First-principles data

According to r²SCAN+rVV10, amorphous Hf53Al47 oxide (remark: a learned potential made the glass) has a ρ of 7.025 g/cm^3, a Young's modulus of 153.227 GPa, an average number of nearest neighbors per cation of 5.593, an average bond distance of 1.990 angstrom and a per-atom formation energy of -3.504 eV/atom. According to HSE, trigonal MgHgS2 [P3m1] has a mass density of 4.932 g/cm^3, an average distance from each atom to its closest neighbor of 2.491 angstrom, a length of lattice vector a of 4.112 angstrom, a unit cell dimension c of 19.93 angstrom and a mean Mg-site bond distance (CN = 4) of 2.473 angstrom. At the r²SCAN+U level, monoclinic Li3V(PO4)2 [C2/m] shows a mass density of 3.22 g/cm^3 and an energy relative to the most stable decomposition products of 18 meV/atom. In the lab, V2AlC (P63/mmc) shows a density of 4.87 g/cm³ (MAX phase, single crystal, theoretical density from lattice constants). According to r²SCAN, V2AlC MAX phase [P63/mmc] has a mass density of 4.95 g/cm^3, an energy relative to the most stable decomposition products of -43 meV/atom, a cohesive energy E_c of 5.73 eV/atom and a N(E_F) of 0.59 per eV per atom. At the r²SCAN level, monoclinic LiSnH [P21/m] shows a mass density of 4.088 g/cm^3, an average distance from each atom to its closest neighbor of 1.891 angstrom, a length of lattice vector a of 4.677 angstrom, a length of lattice vector b of 4.397 angstrom, a unit cell dimension c of 5.374 angstrom and an angle between the a and c axes of the conventional cell of 111.4 degrees. Experimentally, PbAl2O4 (P21) has a density of 5.64 g/cm³. According to r²SCAN, orthorhombic PbAl2O4 [Pna21] has a mass density of 5.07 g/cm^3, an energy relative to the most stable decomposition products of 38 meV/atom and a cohesive energy E_c of 5.73 eV/atom. When SF6 (phase not stated) is measured, the density is 2.863 g/cm³ (77.95 K). According to HSE06+D3, body-centered cubic SF6 (remark: doubtful: the pseudopotential, basis or grid may have caused an error) has a mass density of 2.528 g/cm^3. According to r²SCAN+rVV10, Y2Ni2S5 [P42/m] has a mass density of 4.39 g/cm^3, an energy relative to the most stable decomposition products of 132 meV/atom and a cohesive energy E_c of 5.21 eV/atom.